{"compound": "ZnHgTe2", "space_group": "R3m, no. 160", "method": "GGA-PBEsol", "conventional cell volume (hexagonal axes) [Å³]": 374.2, "number of atoms in the cell": 12}
{"compound": "diopside (MgCaSi2O6)", "method": "rigid-ion Morse (force field)", "unit cell volume [Å³]": 450.9, "number of formula units Z": 4, "volume per atom [Å³]": 11.27}
{"compound": "Fe2Ge2O7", "space_group": "C2/m, no. 12", "method": "r²SCAN", "cell volume V [Å³]": 254.3, "number of atoms in the cell": 22, "volume per atom [Å³]": 11.56}
{"compound": "NiTeSe5", "space_group": "P1, no. 1", "method": "r²SCAN+rVV10", "volume of the conventional unit cell (Z = 9) [Å³]": 1527}
{"compound": "Rb2AuCuSe2", "space_group": "C2/m", "method": "HSE", "volume of the conventional unit cell [Å³]": 426.6, "number of atoms in the cell": 12}
{"compound": "Sn3Ni2La9", "space_group": "P-3m1, no. 164", "method": "r²SCAN", "unit cell volume [Å³]": 434.1, "number of atoms in the cell": 14}
{"compound": "Sn3GeO8", "space_group": "Immm, no. 71", "method": "GGA-PBEsol", "unit-cell volume [Å³]": 276.3, "number of formula units Z": 2}
{"compound": "Pd2MnIn", "space_group": "Fm-3m", "method": "r²SCAN", "unit-cell volume [Å³]": 259.2, "number of formula units Z": 4}
{"compound": "RhCr", "space_group": "P4/mmm, no. 123", "method": "DFT-LDA", "conventional cell volume (2 atoms) [Å³]": 24.32, "volume per atom [Å³]": 12.16}
{"compound": "MoRbO3F", "space_group": "Cm, no. 8", "method": "DFT-LDA", "cell volume (Z = 2) [Å³]": 184.3}
{"compound": "Ta2Ni4O9", "space_group": "P-3c1, no. 165", "method": "r²SCAN", "unit-cell volume (Z = 2) [Å³]": 314.1}
{"compound": "YSc2", "space_group": "R-3m, no. 166", "method": "GGA-PBEsol", "volume of the unit cell (hexagonal axes, 9 atoms) [Å³]": 231.8}
{"compound": "V", "space_group": "Im-3m, no. 229", "method": "DFT-LDA", "cell volume (2 atoms) [Å³]": 25.11}
{"compound": "Ir6BeGa4Al", "space_group": "C2/m", "method": "r²SCAN", "volume of the unit cell [Å³]": 318.7, "number of atoms in the cell": 24}
{"compound": "Ti2Se", "space_group": "P63/mmc, no. 194", "method": "r²SCAN+SOC", "unit cell volume (Z = 2) [Å³]": 105.3}
{"compound": "PbSb2O6-type CaSb2O6", "method": "HSE", "cell volume [Å³]": 120.6, "number of formula units Z": 1}
{"compound": "In2Sc3N5", "space_group": "I4/mmm, no. 139", "method": "SevenNet-l3i5 (machine-learned potential)", "volume of the unit cell [Å³]": 242.7, "number of formula units Z": 2}
{"compound": "Mo2ZrTi2", "space_group": "R-3m, no. 166", "method": "r²SCAN", "cell volume (hexagonal axes, Z = 3) [Å³]": 261.3}
{"compound": "NiFeSi2", "space_group": "P21, no. 4", "method": "MACE-MPA-0 (machine-learned potential)", "unit cell volume [Å³]": 85.77, "number of formula units Z": 2}
{"compound": "Al4InSbP4", "space_group": "Cm, no. 8", "method": "HSE", "unit-cell volume [Å³]": 460.4, "number of formula units Z": 2}
{"compound": "GaHfIr2", "space_group": "I4/mmm, no. 139", "method": "r²SCAN", "unit cell volume (8 atoms) [Å³]": 124.6}
{"compound": "V2NF3", "space_group": "P4/mmm, no. 123", "method": "r²SCAN+U", "volume of the unit cell (Z = 1) [Å³]": 66.24}
{"compound": "4H-ZnSe", "space_group": "P63mc", "method": "Stillinger-Weber (force field)", "cell volume V [Å³]": 182.2, "number of formula units Z": 4}
{"compound": "Al3Cu2Eu", "space_group": "P6/mmm, no. 191", "method": "GGA-PBEsol", "conventional cell volume [Å³]": 101.3, "number of atoms in the cell": 6}